{"formula": "CrWN2", "sg": "Cmcm", "xc": "r²SCAN", "calculated band gap [eV]": 0.00}
{"formula": "Rb₂KPaS₄", "sg": "P2/m, monoclinic", "xc": "r2SCAN+rVV10", "calculated band gap [eV]": 1.80}